{"formula": "orthorhombic TaCr3Ag2S8", "sg": "No. 17", "xc": "r2SCAN", "nearest neighbours (Cr–S) [Å]": 2.37, "nearest neighbours (Ta–S) [Å]": 2.37, "nearest neighbours (Ag–S) [Å]": 2.41}
{"formula": "monoclinic RuY6Se5", "sg": "No. 12", "xc": "r2SCAN", "nearest neighbours (Y–Ru) [Å]": 2.70, "nearest neighbours (Y–Se) [Å]": 2.92}
{"formula": "cubic Tl3TaPo4", "sg": "No. 217", "xc": "r2SCAN+rVV10", "nearest neighbours (Ta–Po) [Å]": 2.69, "nearest neighbours (Tl–Po) [Å]": 3.44}
{"formula": "orthorhombic Pt4NiCo5", "sg": "No. 47", "xc": "r2SCAN", "nearest neighbours (Co–Co) [Å]": 2.34, "nearest neighbours (Ni–Pt) [Å]": 2.52, "nearest neighbours (Co–Pt) [Å]": 2.63}
{"formula": "orthorhombic Al5Ag3", "sg": "No. 38", "xc": "r2SCAN", "nearest neighbours (Ag–Al) [Å]": 2.71, "nearest neighbours (Al–Al) [Å]": 2.74}
{"formula": "KTlUO4", "sg": "I4mm", "xc": "r2SCAN", "nearest neighbours (U–O) [Å]": 1.92, "nearest neighbours (K–O) [Å]": 2.75, "nearest neighbours (Tl–O) [Å]": 2.80}
{"formula": "rhombohedral AcSrAsSe", "sg": "No. 160", "xc": "r2SCAN+rVV10", "nearest neighbours (Ac–As) [Å]": 3.10, "nearest neighbours (Sr–As) [Å]": 3.17, "nearest neighbours (Sr–Se) [Å]": 3.21}
{"formula": "CdO", "sg": "F-43m", "xc": "r2SCAN", "nearest neighbours (Cd–O) [Å]": 2.20}